Computed values

1. C54 titanium digermanide: r2SCAN average QTAIM atomic volume of Ti 10.7 Å³, average QTAIM atomic volume of Ge 18.4 Å³
2. C16H12I2N4 (P21/c): r2SCAN+rVV10 average QTAIM atomic volume of C 10.6 Å³, average QTAIM atomic volume of H 6.6 Å³, average QTAIM atomic volume of N 14.7 Å³, average QTAIM atomic volume of I 43.6 Å³
3. Ir2VIn (P4/mmm): r2SCAN average QTAIM atomic volume of Ir 19.0 Å³, average QTAIM atomic volume of V 8.7 Å³, average QTAIM atomic volume of In 14.4 Å³
4. C14H12O2Se (C2/c): r2SCAN+rVV10 average QTAIM atomic volume of C 10.6 Å³, average QTAIM atomic volume of H 6.4 Å³, average QTAIM atomic volume of O 14.2 Å³, average QTAIM atomic volume of Se 19.0 Å³
5. BaTeSe3 (P21/c): r2SCAN+rVV10 average QTAIM atomic volume of Ba 26.9 Å³, average QTAIM atomic volume of Te 27.4 Å³, average QTAIM atomic volume of Se 32.1 Å³
6. SbNSe (P21/c): r2SCAN+rVV10 average QTAIM atomic volume of Sb 31.4 Å³, average QTAIM atomic volume of N 18.7 Å³, average QTAIM atomic volume of Se 36.4 Å³
7. BaCuAgGe2 (I-4m2): r2SCAN average QTAIM atomic volume of Ba 25.1 Å³, average QTAIM atomic volume of Cu 16.9 Å³, average QTAIM atomic volume of Ag 20.8 Å³, average QTAIM atomic volume of Ge 22.5 Å³
8. Sr3Ca4Au4 (Immm): r2SCAN average QTAIM atomic volume of Sr 22.7 Å³, average QTAIM atomic volume of Ca 17.7 Å³, average QTAIM atomic volume of Au 50.0 Å³
9. CeTcMnSi2 (I-4m2): r2SCAN average QTAIM atomic volume of Ce 19.6 Å³, average QTAIM atomic volume of Tc 19.0 Å³, average QTAIM atomic volume of Mn 12.7 Å³, average QTAIM atomic volume of Si 17.5 Å³
10. Sc3PtAu2 (P4/mmm): r2SCAN average QTAIM atomic volume of Sc 10.7 Å³, average QTAIM atomic volume of Pt 26.5 Å³, average QTAIM atomic volume of Au 27.2 Å³
11. Tl3Sc(BO3)2 (P-3m1): r2SCAN average QTAIM atomic volume of Tl 26.7 Å³, average QTAIM atomic volume of Sc 8.3 Å³, average QTAIM atomic volume of B 1.6 Å³, average QTAIM atomic volume of O 14.5 Å³
12. Sc2Fe2GeSiC (Cm): r2SCAN average QTAIM atomic volume of Sc 10.7 Å³, average QTAIM atomic volume of Fe 12.4 Å³, average QTAIM atomic volume of Ge 21.3 Å³, average QTAIM atomic volume of Si 19.6 Å³, average QTAIM atomic volume of C 13.5 Å³